Calculated properties

crystal, symmetry, theory, vibrational contribution to the entropy at 50 K [J/(mol K)], vibrational contribution to the entropy at 100 K [J/(mol K)], vibrational contribution to the entropy at 200 K [J/(mol K)], vibrational contribution to the entropy at 298 K [J/(mol K)], vibrational contribution to the entropy at 600 K [J/(mol K)], vibrational contribution to the entropy at 1000 K [J/(mol K)]
lanthanum pentaphosphide (LaP5), P21/m, r²SCAN, 16.8, 50.4, 112.2, 160.2, 256.2, 330.6
MgZn2(AsO4)2, P21/c, r²SCAN, 20, 68, 169, 255, 443, 599
Nd3Si2O8Cl, C2/c, r²SCAN, 24, 81, 193, 286, 487, 654
CuC6H8O4·2H2O, P-1, r2SCAN+rVV10, 25, 72, 170, 252, 470, 692
BaGe(AsO4)2, C2/m, r²SCAN, 22, 66, 157, 235, 407, 550
NiGaV3Se8, R3m, r²SCAN, 44, 147, 318, 437, 655, 820
ZrSnTe, P4/nmm, r²SCAN, 12.0, 41.1, 84.9, 113.1, 164.4, 202.2
TlGaI4, P21/c, r2SCAN+rVV10, 99.6, 179.4, 274.2, 332.4, 435.6, 511.8
CoPtRuO6, P-31c, r2SCAN+U, 9.0, 36.9, 101.7, 162.0, 295.2, 404.1
Cs6Cr2O7, P21/c, r2SCAN+U, 105, 236, 416, 538, 778, 963
strontium pyrovanadate (Sr2V2O7), P-1, r²SCAN, 20, 68, 163, 238, 399, 532
Cd2OSe, Cmc21, r²SCAN, 26.8, 62.8, 114.4, 149.6, 216.0, 266.4